{"formula": "Ba2 Se1 Zn3", "sg": "#166", "xc": "r2SCAN+rVV10", "share of sunlight that a flat surface absorbs [%]": 50, "plasmonic quality −ε1/ε2 at 633 nm": 0.04, "reflectance at 633 nm [%]": 46}